r2SCAN+rVV10 predicts that CsBr2F in P4/mmm has a modulus of rigidity (G) of 7.0 GPa, an E-modulus of 18.8 GPa, a Poisson's ratio ν of 0.35, a crystallographic density D$_{x}$ of 4.02 g/cc, a bulk modulus B of 19.1 GPa and a universal anisotropy of 12.
r2SCAN+U predicts that perovskite samarium chromite has a modulus of rigidity (G) of 102 GPa, an E-modulus of 261 GPa, a Poisson's ratio ν of 0.28, a crystallographic density D$_{x}$ of 7.34 g/cc, a bulk modulus B of 200 GPa and a universal anisotropy of 0.23. When it is measured, the density is 7.352 g/cm³ (perovskite, from unit-cell volume).
r2SCAN+U predicts that SrCaNi(PO4)2 in P-1 has a modulus of rigidity (G) of 42.3 GPa, an E-modulus of 109 GPa, a Poisson's ratio ν of 0.29, a crystallographic density D$_{x}$ of 3.86 g/cc, a bulk modulus B of 84.6 GPa and a universal anisotropy of 0.35.
r2SCAN meta-GGA predicts that zirconium thallium carbide in P6$_{3}$/mmc has a modulus of rigidity (G) of 82.4 GPa, an E-modulus of 203 GPa, a Poisson's ratio ν of 0.23, a crystallographic density D$_{x}$ of 8.93 g/cc, a bulk modulus B of 125 GPa and a universal anisotropy of 0.17. In the lab, Zr2TlC (P63/mmc) shows a density of 9.17 g/cm³ (M2AX (211 MAX phase), theoretical density from lattice parameters).
r2SCAN+rVV10 gives C$_{26}$H$_{10}$F$_{2}$N$_{4}$Se$_{2}$ in P$\bar{1}$ a modulus of rigidity (G) of 7.8 GPa, an E-modulus of 19.8 GPa, a Poisson's ratio ν of 0.27, a crystallographic density D$_{x}$ of 1.95 g/cc, a bulk modulus B of 13.4 GPa and a universal anisotropy of 1.9.
r2SCAN meta-GGA gives MnFeSn4 in I422 a modulus of rigidity (G) of 51.1 GPa, an E-modulus of 122 GPa, a Poisson's ratio ν of 0.20, a crystallographic density D$_{x}$ of 8.10 g/cc, a bulk modulus B of 67.5 GPa and a universal anisotropy of 0.18.
r2SCAN meta-GGA predicts that Sr4Ta2O9 in P63/m has a modulus of rigidity (G) of 44.5 GPa, an E-modulus of 115 GPa, a Poisson's ratio ν of 0.30, a crystallographic density D$_{x}$ of 6.04 g/cc, a bulk modulus B of 91.6 GPa and a universal anisotropy of 0.17.
r2SCAN meta-GGA gives Ba2ZnSe2F2 in P-4m2 a modulus of rigidity (G) of 28.2 GPa, an E-modulus of 71.9 GPa, a Poisson's ratio ν of 0.27, a crystallographic density D$_{x}$ of 5.43 g/cc, a bulk modulus B of 52.1 GPa and a universal anisotropy of 0.70.
r2SCAN meta-GGA predicts that La3Co2(CN)2N in I4/mmm has a modulus of rigidity (G) of 86.0 GPa, an E-modulus of 221 GPa, a Poisson's ratio ν of 0.28, a crystallographic density D$_{x}$ of 7.42 g/cc, a bulk modulus B of 169 GPa and a universal anisotropy of 0.54.
r2SCAN+rVV10 gives C$_{16}$H$_{20}$Gd$_{2}$O$_{20}$S$_{2}$ in P$\bar{1}$ a modulus of rigidity (G) of 12.9 GPa, an E-modulus of 33.8 GPa, a Poisson's ratio ν of 0.31, a crystallographic density D$_{x}$ of 2.56 g/cc, a bulk modulus B of 27.9 GPa and a universal anisotropy of 1.6.
r2SCAN meta-GGA predicts that VMn2B4 in Immm has a modulus of rigidity (G) of 221 GPa, an E-modulus of 516 GPa, a Poisson's ratio ν of 0.16, a crystallographic density D$_{x}$ of 5.94 g/cc, a bulk modulus B of 255 GPa and a universal anisotropy of 0.08.
r2SCAN meta-GGA gives CoRuScSn in F$\bar{4}$3m a modulus of rigidity (G) of 91.4 GPa, an E-modulus of 226 GPa, a Poisson's ratio ν of 0.24, a crystallographic density D$_{x}$ of 8.63 g/cc, a bulk modulus B of 143 GPa and a universal anisotropy of 0.05.
r2SCAN meta-GGA predicts that LiFe3AlSi3N8 in P-4 has a modulus of rigidity (G) of 95 GPa and an E-modulus of 242 GPa.
r2SCAN meta-GGA gives BaGaSiZn$_{2}$ in I4mm a modulus of rigidity (G) of 42.3 GPa, an E-modulus of 103 GPa, a Poisson's ratio ν of 0.22, a crystallographic density D$_{x}$ of 5.76 g/cc, a bulk modulus B of 60.3 GPa and a universal anisotropy of 0.47.
r2SCAN+rVV10 gives Al$_{2}$S$_{5}$V$_{2}$ in R3m a modulus of rigidity (G) of 26 GPa and an E-modulus of 66 GPa.
r2SCAN meta-GGA predicts that As$_{4}$FeV$_{3}$ in Pm has a modulus of rigidity (G) of 66.2 GPa, an E-modulus of 162 GPa, a Poisson's ratio ν of 0.22, a crystallographic density D$_{x}$ of 6.61 g/cc, a bulk modulus B of 96.6 GPa and a universal anisotropy of 1.3.
r2SCAN meta-GGA predicts that GdLa$_{2}$O$_{3}$ in P$\bar{3}$m1 has a modulus of rigidity (G) of 71 GPa and an E-modulus of 182 GPa.
r2SCAN meta-GGA gives Sc3Co2Ga9 in Immm a modulus of rigidity (G) of 70 GPa and an E-modulus of 172 GPa.
r2SCAN meta-GGA gives Ba$_{2}$CuGa$_{6}$Ir in R$\bar{3}$m a modulus of rigidity (G) of 31.2 GPa, an E-modulus of 81.5 GPa, a Poisson's ratio ν of 0.31, a crystallographic density D$_{x}$ of 7.14 g/cc, a bulk modulus B of 70.4 GPa and a universal anisotropy of 1.6.
r2SCAN meta-GGA gives Al$_{5}$Ba$_{3}$InSr$_{2}$ in P$\bar{6}$m2 a modulus of rigidity (G) of 19.2 GPa, an E-modulus of 47.8 GPa, a Poisson's ratio ν of 0.24, a crystallographic density D$_{x}$ of 4.01 g/cc, a bulk modulus B of 31.1 GPa and a universal anisotropy of 0.02.
r2SCAN meta-GGA predicts that Hf$_{3}$N$_{4}$Zr$_{2}$ in C2/m has a modulus of rigidity (G) of 125 GPa, an E-modulus of 317 GPa, a Poisson's ratio ν of 0.27, a crystallographic density D$_{x}$ of 10.9 g/cc, a bulk modulus B of 228 GPa and a universal anisotropy of 0.04.
r2SCAN meta-GGA predicts that rhombohedral HfNbO12P3 in R3c has a modulus of rigidity (G) of 41.7 GPa, an E-modulus of 109 GPa, a Poisson's ratio ν of 0.31, a crystallographic density D$_{x}$ of 3.69 g/cc, a bulk modulus B of 76.3 GPa and a universal anisotropy of 2.7.
r2SCAN meta-GGA predicts that zinc-blende manganese selenide has a modulus of rigidity (G) of 14.9 GPa, an E-modulus of 40.8 GPa, a Poisson's ratio ν of 0.37, a crystallographic density D$_{x}$ of 4.46 g/cc, a bulk modulus B of 52.0 GPa and a universal anisotropy of 0.79. Measurements on MnSe (cubic, Fm-3m) find a density of 5.59 g/cm³ (288 K).
r2SCAN meta-GGA gives Pt$_{3}$Ta$_{2}$Zn in P4/mmm a modulus of rigidity (G) of 107 GPa, an E-modulus of 280 GPa, a Poisson's ratio ν of 0.30, a crystallographic density D$_{x}$ of 18.1 g/cc, a bulk modulus B of 236 GPa and a universal anisotropy of 0.57.
r2SCAN meta-GGA gives Ir$_{7}$Mg$_{4}$P$_{6}$ in Im$\bar{3}$m a modulus of rigidity (G) of 88.7 GPa, an E-modulus of 231 GPa, a Poisson's ratio ν of 0.30, a crystallographic density D$_{x}$ of 11 g/cc, a bulk modulus B of 196 GPa and a universal anisotropy of 0.00.
r2SCAN meta-GGA gives Sr3CuAg in C2/m a modulus of rigidity (G) of 10.2 GPa, an E-modulus of 25.9 GPa, a Poisson's ratio ν of 0.27, a crystallographic density D$_{x}$ of 3.98 g/cc, a bulk modulus B of 17.4 GPa and a universal anisotropy of 0.70.
r2SCAN meta-GGA predicts that AlIr2O6 in P321 has a modulus of rigidity (G) of 129 GPa, an E-modulus of 332 GPa, a Poisson's ratio ν of 0.29, a crystallographic density D$_{x}$ of 9.49 g/cc, a bulk modulus B of 256 GPa and a universal anisotropy of 0.83.
r2SCAN+rVV10 predicts that MgSe$_{3}$Si in P2$_{1}$/c has a modulus of rigidity (G) of 14.3 GPa, an E-modulus of 36.0 GPa, a Poisson's ratio ν of 0.26, a crystallographic density D$_{x}$ of 3.76 g/cc, a bulk modulus B of 22.9 GPa and a universal anisotropy of 0.77.
r2SCAN meta-GGA gives Au$_{5}$Cu$_{2}$Zn in I4/mmm a modulus of rigidity (G) of 24.1 GPa, an E-modulus of 68.5 GPa, a Poisson's ratio ν of 0.42, a crystallographic density D$_{x}$ of 15.6 g/cc, a bulk modulus B of 151 GPa and a universal anisotropy of 1.8.
r2SCAN+U predicts that Ca2NiSbO6 in P-1 has a modulus of rigidity (G) of 79 GPa and an E-modulus of 202 GPa.
r2SCAN meta-GGA gives N$_{5}$Y$_{4}$Zr in I4/m a modulus of rigidity (G) of 139 GPa, an E-modulus of 334 GPa, a Poisson's ratio ν of 0.20, a crystallographic density D$_{x}$ of 6.13 g/cc, a bulk modulus B of 187 GPa and a universal anisotropy of 0.00.
r2SCAN meta-GGA predicts that GeLi$_{2}$Pd in F$\bar{4}$3m has a modulus of rigidity (G) of 38 GPa and an E-modulus of 100 GPa.